Computed values

compound  symmetry  method  remark  ΔEf [eV per atom]
tetragonal V3CaO6  P4_2/nmc, #137  r2SCAN  -  -2.80
cubic GaAgSrCa  F-43m, #216  MS2  -  -0.25
trigonal SbSe  P-3m1, #164  r2SCAN+rVV10  -  -0.22
tetragonal Sn3GaMg2  P4/mmm, #123  r2SCAN  -  0.04
monoclinic ordered SnHg0.5Zn0.5S2  Cm, #8  HSE06  -  -0.41
monoclinic MoSi2O6  C2/c, #15  r2SCAN+U  -  -2.68
tetragonal Au3Pd4V  I4/mmm, #139  r2SCAN  -  -0.19
tetragonal Ni9CoSb2  P4/mmm, #123  r2SCAN  -  -0.04
orthorhombic MgCaSi  Pnma, #62  vdW-DF3-opt2  -  -0.49
Ag5InSn  C2/c  r2SCAN  -  0.01
orthorhombic CoPt2W  Cmcm, #63  r2SCAN  doubtful: it includes the strain energy of another functional's geometry  -0.13
triclinic Sc9Tl7O24  P-1, #2  r2SCAN  -  -2.47
monoclinic NiPd2Co6  C2/m, #12  PET-OMat-S (machine-learned potential)  -  0.04
TiAuTl2  P4/mmm  PBEsol  -  -0.01
orthorhombic ordered Na0.5Li1.5Si3  Pnma, #62  r2SCAN  -  -0.15
orthorhombic Pd2Nb  Immm, #71  r2SCAN  -  -0.44
CaPt3Si  I4mm  r2SCAN  -  -1.02
triclinic Sn2CuZnP3Sb  P1, #1  r2SCAN  -  -0.10
rhombohedral Hf3Te5Se  R3, #146  rVV10  -  -0.84
monoclinic FeMn2I6  C2/m, #12  r2SCAN+U+rVV10  -  -0.71
monoclinic Rh3AcO6  C2/m, #12  r2SCAN  -  -1.62
AcH2  Fm-3m  r2SCAN  -  -0.69
triclinic Hf3InN5  P-1, #2  r2SCAN  -  -1.43
orthorhombic C13H9MnNO5  Imma, #74  r2SCAN+rVV10  -  -0.36